We ran optB88-vdW on La6AsP3Se2 [C2] (remark: doubtful: it includes the strain energy of another functional's geometry) and found that its mixing enthalpy with respect to Immm La3As2Se and Immm La3P2Se is 1.448 meV per atom.